Simulation summary

r²SCAN gives yttrium zirconium fluoride (YZr$_2$F$_{11}$) [Ibam] an average Y Bader charge of 2.47 e, an average Zr Bader charge of 2.93 e and an average F Bader charge of -0.76 e.
r2SCAN+rVV10 gives K2USb2S6 [C2/m] an average K Bader charge of 0.82 e, an average U Bader charge of 2.10 e, an average Sb Bader charge of 1.30 e and an average S Bader charge of -1.06 e.
r²SCAN gives BaRhGa2 [Pmmn] an average Ba Bader charge of 1.17 e, an average Rh Bader charge of -1.11 e and an average Ga Bader charge of -0.03 e.
r²SCAN predicts that YCuZn11 [C2/m] has an average Y Bader charge of 1.62 e, an average Cu Bader charge of -0.34 e and an average Zn Bader charge of -0.12 e.
r²SCAN predicts that intermetallic CaY$_2$Au$_4$In [R$\bar{3}$m] has an average Ca Bader charge of 1.38 e, an average Y Bader charge of 1.78 e, an average Au Bader charge of -1.30 e and an average In Bader charge of 0.26 e.
r²SCAN predicts that YSiF$_7$ [P2$_1$/c] has an average Y Bader charge of 2.47 e, an average Si Bader charge of 3.43 e and an average F Bader charge of -0.84 e.
r²SCAN gives intermetallic Cr$_2$Co$_5$Ni$_4$ [C2/m] an average Cr Bader charge of 0.72 e, an average Co Bader charge of -0.05 e and an average Ni Bader charge of -0.29 e.
r²SCAN gives Rb3Sc(OH)6 [R-3c] an average Rb Bader charge of 0.87 e, an average Sc Bader charge of 2.15 e, an average O Bader charge of -1.30 e and an average H Bader charge of 0.51 e.
r2SCAN+rVV10 predicts that MnC₆H₂O₄N₂·2H₂O [P1̄, #2] has an average Mn Bader charge of 1.57 e, an average C Bader charge of 0.97 e, an average O Bader charge of -1.28 e, an average N Bader charge of -1.32 e and an average H Bader charge of 0.49 e.
r2SCAN+U predicts that titanium tantalum oxide (TiTaO$_4$) [Cmm2] has an average Ti Bader charge of 2.12 e, an average Ta Bader charge of 3.04 e and an average O Bader charge of -1.29 e.
r2SCAN+rVV10 gives rubidium uranium neptunium selenide (Rb$_2$UNpSe$_6$) [Fm$\bar{3}$m] an average Rb Bader charge of 0.84 e, an average U Bader charge of 1.99 e, an average Np Bader charge of 1.87 e and an average Se Bader charge of -0.93 e.
r²SCAN predicts that TiFePd14 [P4/mmm] has an average Ti Bader charge of 1.61 e, an average Fe Bader charge of 0.88 e and an average Pd Bader charge of -0.18 e.
r2SCAN+rVV10 gives ordered MgTe$_{0.8}$S$_{0.2}$ [P3m1] an average Mg Bader charge of 1.62 e, an average Te Bader charge of -1.61 e and an average S Bader charge of -1.69 e.
r²SCAN gives Sc$_3$Ni$_4$Ge$_2$Si$_2$ [Immm] an average Sc Bader charge of 1.58 e, an average Ni Bader charge of -0.53 e, an average Ge Bader charge of -1.12 e and an average Si Bader charge of -0.18 e.
r²SCAN gives intermetallic Y$_2$Th [R$\bar{3}$m] an average Y Bader charge of 0.55 e and an average Th Bader charge of -1.10 e.
r2SCAN+U gives MnW3(PO4)6 [R3] an average Mn Bader charge of 1.70 e, an average W Bader charge of 3.15 e, an average P Bader charge of 3.90 e and an average O Bader charge of -1.44 e.
r²SCAN predicts that intermetallic Ca$_{12}$MgCu$_5$ [Immm] has an average Ca Bader charge of 1.07 e, an average Mg Bader charge of -2.45 e and an average Cu Bader charge of -1.97 e.
r²SCAN gives intermetallic Ti$_4$Ru [R$\bar{3}$m] an average Ti Bader charge of 0.72 e and an average Ru Bader charge of -2.87 e.
r²SCAN predicts that titanium manganese germanide (TiMn$_6$Ge$_6$) [P6/mmm] has an average Ti Bader charge of 1.36 e, an average Mn Bader charge of 0.27 e and an average Ge Bader charge of -0.50 e.
r²SCAN gives CeCo4B4-type YRh$_4$B$_4$ an average Y Bader charge of 1.85 e, an average Rh Bader charge of -0.35 e and an average B Bader charge of -0.12 e.
r2SCAN+rVV10 predicts that barium silver selenide (BaAg$_2$Se$_2$) [C2/c] has an average Ag Bader charge of 0.23 e, an average Ba Bader charge of 1.46 e and an average Se Bader charge of -0.96 e.
r²SCAN gives cobalt platinum germanide (CoPtGe$_2$) [P2$_1$/m] an average Co Bader charge of -0.05 e, an average Pt Bader charge of -0.74 e and an average Ge Bader charge of 0.39 e.
r2SCAN+rVV10 gives C15H9NO3 [P21] an average C Bader charge of 0.06 e, an average O Bader charge of -0.72 e and an average N Bader charge of 0.37 e.
r²SCAN gives rhodium bismuth antimonide (Rh$_2$BiSb) [P2$_1$/c] an average Rh Bader charge of -0.48 e, an average Bi Bader charge of 0.46 e and an average Sb Bader charge of 0.50 e.